Calculated properties

Task: estimate the an independent-particle absorption spectrum (r2SCAN+rVV10, shifted to HSE06's gap) result for rhombohedral g-C<sub>3</sub>N<sub>4</sub>.
Answer: birefringence at 589 nm 0.769, n(589 nm) 2.19 and calculated blueshift of the optical absorption onset from the electronic band gap 0.55 eV

Q: What does r2SCAN meta-GGA give for Li2MgGeS4 in I-4 (gap: own, wavelength: 589, thickness: 500)?
A: The birefringence at 589 nm is 0.026 and the Abbe value is 15.6.

Q: What does an independent-particle absorption spectrum (r2SCAN+rVV10, shifted to HSE06's gap) give for Cs3Sn2Br9 in P63mc?
A: The birefringence at 589 nm is 0.289, the n(589 nm) is 1.87 and the calculated blueshift of the optical absorption onset from the electronic band gap is 0.51 eV.